At the r2SCAN level, CaAgGa6 (No. 123) shows an interband contribution to ε_2 at 0.5 eV of 68, an interband contribution to ε_2 at 0.75 eV of 41, an interband contribution to ε_2 at 1 eV of 34, an interband contribution to ε_2 at 1.25 eV of 29, an interband contribution to ε_2 at 1.5 eV of 24 and an interband contribution to ε_2 at 2 eV of 22. At the r2SCAN level, Ti2Ga3Al3 (No. 47) shows an average interband ε₂ between 800 and 2500 nm of 29. At the r2SCAN level, Ti2Co3Si2 (No. 160) shows a real part ε_1 of the complex permittivity for 633 nm light of 20 and an imaginary part of the dielectric function at 633 nm of 19. According to r2SCAN+rVV10, La2NiCuBi4 (No. 115) has a CIE L* of 76, a colour parameter a* of -3, a CIE 1976 b* coordinate of 4 and a C*_ab of 5. According to r2SCAN+rVV10, RaSb2Cl12 (No. 1) has a calculated smallest direct gap including spin–orbit coupling (SOC) of 2.27 eV. According to QSGW with the vertex, CsTa3O6(SeO3)2 (No. 164) (r2SCAN-optimized structure) has a calculated band gap E_g of 5.5 eV. At the r2SCAN level, La2Pt4Ge3P (No. 6) shows a ρλ figure of merit along the worst transport axis of 24.3 ×10⁻¹⁶ Ω m². According to r2SCAN shifted to the HSE06 gap, Ce(CO3)2 (No. 122) has a long-wavelength refractive index of 2.16, an electronic contribution to the dielectric constant of 4.67, a refractive index at 589 nm of 2.49, a long-wavelength refractive-index anisotropy of 0.007, a refractive-index anisotropy at 589 nm of 0.015 and a direct-transition absorption onset at α = 1 × 10⁴ cm⁻¹ of 2.59 eV. According to LDA, hafnium-site gallium (Ga_Hf) in rock-salt HfN (No. 225) (1 in every 16 substituted) has an electronic density of states near the Fermi level (within about 0.4 eV) of 0.302 states/eV per atom. According to r2SCAN, Ta8CN7 (No. 225) has a bare Drude plasma energy of 7.89 eV, an energy of the lowest plasmon mode of 19.91 eV, a Q_LSP (−ε′/ε″) at 633 nm of 2.7, a solar absorptance of an opaque sample of 12 %, a daylight transmission at 10 nm thickness of 25 % and an average interband ε₂ between 800 and 2500 nm of 72. At the r2SCAN level, Mg2TaN3 (No. 36) shows a density ρ of 5.70 g cm⁻³, a signed distance to the hull of all other phases (positive above) of 53 meV per atom and an energy of cohesion of 5.56 eV atom⁻¹. At the r2SCAN level, MnFeZnGa (I-4m2) shows a ρλ figure of merit along the worst transport axis of 13.5 ×10⁻¹⁶ Ω m² and a transport spin polarization of 60 %. According to r2SCAN with HSE06 band edges, interstitial hydrogen (H_i) in γ-Ge3N4 (atomic chemical potentials pinned by the products of host decomposition) has a defect formation energy with E_F halfway between the VBM and CBM of 1.91 eV. According to r2SCAN, La8ZnIn2 (C2/m) has a partial DOS of La 5d states at E_F per eV and La atom of 1.00, a partial DOS of La 4f states at E_F per eV and La atom of 0.12, a partial DOS of Zn 3d states at E_F per eV and Zn atom of 0.017, a partial DOS of In 5s states at E_F per eV and In atom of 0.019 and a partial DOS of In 5p states at E_F per eV and In atom of 0.26. At the r2SCAN level, ZrNiAs (No. 194) shows a bare Drude plasma energy of 3.91 eV, a smallest eigenvalue of the unscreened plasma frequency tensor of 3.60 eV, an energy of the lowest plasmon mode of 17.98 eV, a solar absorptance of an opaque sample of 51 %, a daylight transmission at 10 nm thickness of 29 % and a spectral extent of optical hyperbolicity of 0.00 eV. According to r2SCAN with HSE06 band edges, an indium vacancy defect (Vac_In) in h-YInO3 has a number of unpaired spins in charge state -2 of 1 and a number of unpaired spins in charge state -3 of 0.00. According to r2SCAN, Ti4NbN2 (No. 166) has a plasma frequency of 3.18 eV, an rms electron group velocity at E_F of 3.13 ×10⁵ m/s, a ρλ of 17.2 ×10⁻¹⁶ Ω m², a lowest plasma frequency ω_p of 1.77 eV, an ω_p,max of 3.68 eV and a ρλ along the most favorable axis of 13.3 ×10⁻¹⁶ Ω m². According to r2SCAN+rVV10, Ba2Ca2BiPO (No. 107) has a hole effective mass in the ab plane of 0.22 m0 and a hole effective mass along c of 2.8 m0. At the r2SCAN level, PdIn (No. 63) shows a ρλ figure of merit along the worst transport axis of 12.3 ×10⁻¹⁶ Ω m². According to r2SCAN+rVV10, AgCuHgZnI6 (No. 5) has a magnetic moment of 0.0 Bohr magnetons per atom. According to r2SCAN, double perovskite LiLa2TaO6 (evaluated at temperature T = 300 K) has a median phonon mean free path for heat conduction of 20 nm, a median phonon group velocity (heat-carrying modes) of 2.4 km s⁻¹ and a κ-weighted median phonon relaxation time of 5.5 ps. According to HSE06, the (51-2) surface of AsTeSe (C2/m) (ending in As (out of AsTeSe) over TeSe (out of AsTeSe) and AsTeSe, from the bulk band edges) has a surface EA of 4.1 eV. At the r2SCAN level, the 121Sb Mössbauer effect in Ta5Sb4 (No. 87) shows an isomeric shift of Sb referred to InSb of 0.68 mm/s, an eQV_zz(Sb) of 6.39 mm/s, an electric field gradient V_zz at Sb of -14.6 ×10²¹ V/m² and an antimony electric field gradient (EFG) asymmetry parameter of 0.52. According to r2SCAN, Ti2Si (No. 194) has an electric field gradient V_zz at Si of 1.36 ×10²¹ V/m² and a silicon electric field gradient (EFG) asymmetry parameter of 0.00.